- TiZr (I4/mmm): SG4 cell volume V 310.6 Å³, number of formula units Z 8